Calculated properties

CoThCl6 in No. 14 by r2SCAN+U+rVV10 => volume of the unit cell (64 atoms) 1651 Å³